Calculated properties

r2SCAN+rVV10 gives K2Sn2O3 [P4_12_12] a net moment of 0.00 μB/formula unit.

GGA-PBE gives YFe4Co2Sn6 [Immm] a net moment of 0.00 μB/formula unit.

r2SCAN+rVV10 predicts that Pr2Cd3Sb4 [Pnma] (remark: 4f moments left out) has a net moment of 0.00 μB/formula unit.

r2SCAN+rVV10 gives TiWS4 [P312] a net moment of 0.00 μB/formula unit.

r²SCAN predicts that SnNb2O6 [Pmm2] has a net moment of 0.00 μB/formula unit.

r2SCAN+U predicts that CuVO3 [C2/c] has a net moment of 0.00 μB/formula unit.

GGA-PBEsol gives CoPt2Fe [P4/mmm] a net moment of 5.44 μB/formula unit.

HSE06+D3 predicts that (C2H8N)2(Br2)Br2 [C2/m] has a net moment of 0.00 μB/formula unit.

GGA-PBEsol predicts that GdTlS2 [R-3m] (remark: other calculations of this phase find no net moment) has a net moment of 7.0 μB/formula unit.

r²SCAN gives BeNiN [P-6m2] a net moment of 0.9 μB/formula unit.

r2SCAN+rVV10 predicts that InCrBr3 [P2_1/c] (remark: other calculations of this phase find no net moment) has a net moment of 4.0 μB/formula unit.

HSE predicts that Zr4Fe2As3 [Amm2] (remark: another spin order may be lower) has a net moment of 5.24 μB/formula unit.